DFT results

Within r2SCAN meta-GGA, hcp iridium (#194) is found to have a conventional cell volume of 28.63 Å³ and a number of atoms in the cell of 2. tetragonal CoPt8 (#139) was studied in HISS (remark: doubtful), where its conventional cell volume equals 268.5 Å³, its number of atoms in the cell equals 18 and its volume per atom equals 14.91 Å³. tetragonal LiMg14BiO16 (#123) was studied in DFT (PBEsol), where its conventional cell volume equals 318.0 Å³, its number of atoms in the cell equals 32 and its volume per atom equals 9.937 Å³. gamma-lithium iron(III) oxide (#141) was studied in r²SCAN+U, where its conventional cell volume (16 atoms) equals 143.2 Å³. triclinic C6H10Cl2N2 (#2) was studied in r²SCAN+rVV10, where its conventional cell volume equals 392.0 Å³, its number of formula units Z equals 2 and its volume per atom equals 9.800 Å³. orthorhombic Ni3O2 (#63) was studied in SOGGA (remark: doubtful), where its conventional cell volume (20 atoms) equals 192.4 Å³. Within r²SCAN+D3(BJ), ZnAsSe (P-3m1) is found to have a conventional cell volume (Z = 2) of 151.0 Å³ and a volume per atom of 25.16 Å³. MnPt7 (I4/mmm) was studied in r2SCAN meta-GGA, where its conventional cell volume equals 242.7 Å³, its number of formula units Z equals 2 and its volume per atom equals 15.17 Å³. Within r2SCAN meta-GGA, monoclinic PbZn3TeSe3 (#6) is found to have a conventional cell volume of 215.8 Å³ and a number of formula units Z of 1. hexagonal ScBN2 (#189) was studied in r²SCAN+rVV10, where its conventional cell volume (12 atoms) equals 128.6 Å³. TiHfMoC3 (Imm2) was studied in HSE06 hybrid DFT, where its conventional cell volume equals 129.0 Å³ and its number of formula units Z equals 2. Within HSE06 hybrid DFT, orthorhombic SrRuS3 (#62) (remark: doubtful) is found to have a conventional cell volume of 400.7 Å³ and a number of formula units Z of 4. Within r²SCAN+rVV10, tetragonal Cs2CdIBr3 (#129) is found to have a conventional cell volume (14 atoms) of 554.5 Å³ and a volume per atom of 39.61 Å³. monoclinic BaZnCoF7 (#14) was studied in r²SCAN+U, where its conventional cell volume equals 520.4 Å³ and its number of formula units Z equals 4. rhombohedral NaMo3N4 (#160) was studied in DFT (PBEsol), where its conventional cell volume (hexagonal axes) equals 247.0 Å³, its number of formula units Z equals 3 and its volume per atom equals 10.29 Å³. W3Mo5 (P-4m2) was studied in r²SCAN+SOC, where its conventional cell volume (8 atoms) equals 126.0 Å³ and its volume per atom equals 15.75 Å³.